1. orthorhombic perovskite calcium hafnium oxide(100), outermost layer 2 O, subsurface CaO, from the bulk band edges: r²SCAN surface electron affinity 1.7 eV
2. As1 Au1 Ba1 Sr1(331) in F4̄3m, #216, outermost layer a half layer of Au, subsurface Ba, from the bulk band edges: HSE06 surface electron affinity 2.3 eV
3. H8 Mn1 N4 Na2(010) in P2₁/c, #14, outermost layer a half layer of H, subsurface H, H, N, H, N, Na, H, Mn, N, NaH, H, N, H, H, N, H, NaH, N, Mn, H, Na, N, H, N, H, H, 2 H and H, from the bulk band edges: r²SCAN surface electron affinity 1.7 eV
4. wurtzite-derived β-copper(I) gallium oxide(100), outermost layer O, subsurface Ga, O and Cu, from the bulk band edges: HSE06 surface electron affinity 4.6 eV
5. F13 K1 Sb4(100) in I4̄, #82, outermost layer F, subsurface F, Sb and F, from the bulk band edges: HSE06 surface electron affinity 2.6 eV
6. PbI₂ (plumbous iodide), freestanding sheet, +1% equibiaxial in-plane strain: LDA electron affinity 4.0 eV
7. C8H9CoNO6 in P-1, (110) surface, ending in H (out of HON) over 2 H (out of 3 H), H (out of 3 H), ON (out of HON) and 2 H, from the bulk band edges: r²SCAN+rVV10 surface electron affinity 2.9 eV
8. beta-TeI in C2/m, sheet, 1 layer: vdW-DF3-opt1 surface electron affinity 4.9 eV
9. MgO (magnesium monoxide), (110) facet, outermost layer a half layer of MgO, subsurface MgO, from the bulk band edges: r²SCAN surface electron affinity -0.1 eV [experimental value: MgO (Fm-3m): surface electron affinity 1 eV]
10. Ba2 Cd2 Sb3(001) in C2/m, #12, outermost layer Ba, subsurface Sb, from the bulk band edges: r²SCAN+rVV10 surface electron affinity 2.9 eV
11. Cd1 Cu2 Se2 Si1 Te2(111) in Fmm2, #42, outermost layer a half layer of Cd, subsurface Te, from the bulk band edges: r²SCAN+rVV10 surface electron affinity 3.9 eV
12. Cd3Te2Se in Cc, (010) surface, ending in Cd2TeSe over Cd2TeSe, from the bulk band edges: r²SCAN+rVV10 surface electron affinity 4.6 eV
13. S2 Sn1 Sr1(100) in P2₁/m, #11, 4.2 Å thick: r²SCAN surface electron affinity 2.3 eV
14. Al4 Cd1 S1 Sb4(011̄20) in R3m, #160, outermost layer CdS, subsurface Al₄Sb₄, from the bulk band edges: HSE06 surface electron affinity 4.0 eV
15. Ta3N5 in Cmcm, (100) surface, ending in Ta3N5 over Ta3N5, from the bulk band edges: HSE06 surface electron affinity 3.8 eV
16. K2 Pb1 Se1 Te1(010) in P2₁/m, #11, 6.8 Å thick: PBEsol+D3 surface electron affinity 2.1 eV
17. CsMgCl₃·6H₂O(001) in C2/c, #15, outermost layer a half layer of CsCl₂, subsurface H, from the bulk band edges: r²SCAN surface electron affinity 1.4 eV
18. jeppeite (K2Ti6O13) in C2/m, (010) surface, ending in K2Ti6O13 over K2Ti6O13, from the bulk band edges: r²SCAN surface electron affinity 3.2 eV
19. Cl4 Gd2 S1(001) in C2/c, #15, 10.3 Å thick: r²SCAN surface electron affinity 5.0 eV
20. Ba2 Bi2 O5(101̄) in P2₁/c, #14, outermost layer BaO, subsurface Bi, from the bulk band edges: r²SCAN surface electron affinity 1.8 eV
21. Ba4 Ca1 Te5(112̄0) in R3̄m, #166, 9.6 Å thick: HSE06 surface electron affinity 2.2 eV
22. titanite-type CaAlSiO₄F(110), outermost layer Ca, subsurface O, from the bulk band edges: r²SCAN surface electron affinity -1.6 eV
23. Ir1 Na1 Nd2 O6(010) in P2₁/c, #14, outermost layer O, subsurface O, from the bulk band edges: HSE06 (remark: 4f levels left out) surface electron affinity 4.1 eV
24. Ca5 S1 Se4(001) in Immm, #71, outermost layer a half layer of CaSe, subsurface CaS, from the bulk band edges: r²SCAN+rVV10 surface electron affinity 2.6 eV